Entropy at 300 K: theory against experiment

BaSiF6 (R-3m). Experiment gives 39 cal/(mol K) (standard entropy, 298 K). Calculations give 183 J/(K mol BaSiF6) with DFT (PBEsol).

InS (Pnnm). Measurements give 67 J/(mol K) (standard entropy, 298.15 K) and 16.5 cal/(mol K) (standard entropy, 298 K). Calculations give 69.32 J/(K mol InS) with DFT (r2SCAN) and 71.32 J/(K mol InS) with PET-OMAD-S (machine-learned potential).

CoAs2 (P21/c). Measurements give 92.9 J/(mol K) (standard entropy, 298 K). Calculations give 77.85 J/(K mol CoAs2) with DFT (r2SCAN), 78.15 J/(K mol CoAs2) with DFT (PBEsol) and 81.33 J/(K mol CoAs2) with PET-OMAD-S (machine-learned potential).